Sr10PbBi4HfO24 (P-1) by DD-r²SCANH with spin-orbit coupling -> computed E_g 3.07 eV
Nowotny–Juza LiCdP, single point on the r2SCAN geometry by HSE06 with spin-orbit coupling -> computed E_g 1.39 eV [observed: band gap = 1.3 eV (half-Heusler)]
chalcopyrite CdSiAs2 by AM05 -> computed E_g 0.61 eV [observed: band gap = 1.6 eV (chalcopyrite, 298 K)]
Ca6SeTe3S2 (No. 5) by DFT (LDA) -> computed E_g 1.45 eV